{"compound": "Ge4Ni3TiY2", "space_group": "P-4m2", "method": "r²SCAN", "ε_1 at 633 nm": -0.75, "imaginary relative permittivity (2nk) at 633 nm": 17}
{"compound": "AlBa2PtZn6", "space_group": "R-3m", "method": "r²SCAN", "ε_1 at 633 nm": -6.1, "imaginary relative permittivity (2nk) at 633 nm": 20}